[mBEEF] SnPb3Se3Te [R3m, #160]: cell volume V (hexagonal axes) = 844.5 Å³, number of atoms in the cell = 24
[r²SCANh] SrCu2O2 [I41/amd, #141]: cell volume V = 291.0 Å³, number of formula units Z = 4
[r²SCAN+rVV10] Ge2AsTe4 [C2/m, #12]: cell volume V = 392.1 Å³, number of atoms in the cell = 14
[DFT (r2SCAN)] YMgGeCl [P3m1]: cell volume V (Z = 1) = 103.6 Å³, volume per atom = 25.89 Å³
[PET-OMat-S (machine-learned potential)] HfZr2CN2 [Fmm2]: cell volume V (Z = 4) = 295.0 Å³, volume per atom = 12.29 Å³
[SevenNet-0 (machine-learned potential)] SiGe3 [Imm2, #44]: cell volume V = 364.1 Å³, number of formula units Z = 4
[DFT (r2SCAN)] SrZrWO6 [P312, #149]: cell volume V (Z = 1) = 132.3 Å³, volume per atom = 14.70 Å³
[DFT-PBE] Ta2V3CN4 [P3m1]: cell volume V (10 atoms) = 97.65 Å³
[DFT (r2SCAN)] W5Si3-type V5Si3: cell volume V = 410.9 Å³, number of atoms in the cell = 32, volume per atom = 12.84 Å³
[rev-vdW-DF2] NbV2In3 [C2/m, #12]: cell volume V = 215.2 Å³, number of atoms in the cell = 12
[PET-OMat-S (machine-learned potential)] Cd4Se3Te [Pmm2, #25]: cell volume V = 251.4 Å³, number of formula units Z = 1
[PET-OMat-S (machine-learned potential)] Hf3ZrGe4Sb4 [I4mm]: cell volume V = 506.1 Å³, number of atoms in the cell = 24
[DFT (r2SCAN)] CoCuAs [P4/nmm, #129]: cell volume V = 78.56 Å³, number of formula units Z = 2, volume per atom = 13.09 Å³
[DFT (r2SCAN)] CuGaWMo2O8 [Cmc21, #36]: cell volume V = 560.0 Å³, number of atoms in the cell = 52
[optB88-vdW] W4S6TeSe [Pm]: cell volume V = 238.2 Å³, number of formula units Z = 1
[DFT-PBEsol] rutile SnO2: cell volume V = 73.06 Å³, number of atoms in the cell = 6, volume per atom = 12.18 Å³
[MACE-MPA-0 (machine-learned potential)] Mg5Rh6Sn [Cmmm, #65]: cell volume V (24 atoms) = 372.8 Å³
[DFT-PBE] HfC [P63mc]: cell volume V = 126.2 Å³, number of atoms in the cell = 8, volume per atom = 15.77 Å³
[DFT (r2SCAN)] Sr2Cu3O5 [Cmmm]: cell volume V = 264.3 Å³, number of atoms in the cell = 20
[r²SCAN+SOC] Nb2ZrTaW4Si4 [Amm2, #38]: cell volume V (24 atoms) = 372.4 Å³
[DFT-PBEsol] Zr4CoIrPt2Cu4Al4 [I-42m, #121]: cell volume V (Z = 2) = 485.0 Å³
[r²SCAN+U+rVV10] C2H9MnNO7P2 [Cc]: cell volume V (Z = 4) = 754.2 Å³, volume per atom = 8.570 Å³
[DFT (r2SCAN)] Zr2Ni5Rh [Pbam, #55]: cell volume V (16 atoms) = 211.7 Å³
[DFT-PBEsol] Bi2RuFeO6 [R3, #146]: cell volume V (hexagonal axes, 30 atoms) = 363.3 Å³
[DFT-PBEsol] Cs2AgBiBr6 [I4/mmm, #139]: cell volume V (20 atoms) = 701.6 Å³
[SCAN] SrMn2As2 [P-3m1, #164]: cell volume V (Z = 1) = 113.8 Å³, volume per atom = 22.76 Å³
[PET-MAD-S 1.6 (machine-learned potential)] tetragonal zircon BiVO4 [I41/amd, #141]: cell volume V (24 atoms) = 342.2 Å³
[DFT-PBEsol] CdLu2SiO6 [R-3, #148]: cell volume V (hexagonal axes) = 343.8 Å³, number of formula units Z = 3
[DFT (r2SCAN)] As2Os2O7 [Fd-3m, #227]: cell volume V = 986.7 Å³, number of atoms in the cell = 88, volume per atom = 11.21 Å³
[r²SCAN+rVV10] K2Zn2MnTe4 [C2/m]: cell volume V = 537.3 Å³, number of atoms in the cell = 18
[r²SCAN+rVV10] Y(OH)2Cl [P21/m]: cell volume V (12 atoms) = 139.7 Å³
[PET-OMat-S+D3(BJ) (machine-learned potential)] C12H14Cl2N2O8 [P-1]: cell volume V (Z = 1) = 380.8 Å³